First-principles data

r2SCAN+rVV10 shifted to the HSE06 gap predicts that K2PdTe2 (Immm) has a theoretical onset above band gap of 1.28 eV, an onset of direct absorption at 10 per μm of 2.24 eV, a direct absorption at 589 nm of 0.73 per μm and an efficiency of an ideal solar cell 0.5 μm thick by direct absorption of 6.7 %. r²SCAN gives hexagonal La2O3 (P-3m1) (-3% uniaxial strain along [11-20]) a mean transverse strain of 1.438 %. vdW-DF3-opt1 predicts that C6H11NO5 (P1, No. 1) (at 4 GPa) has a theoretical band gap of 4.40 eV. r²SCAN gives ZrBe (Cmcm, No. 63) a shear modulus of 60.6 GPa, a Young's modulus of 153 GPa, a Poisson ratio of 0.26, a density of 5.13 g/cm³, a hydrostatic bulk modulus of 108 GPa and a universal anisotropy index of 0.87.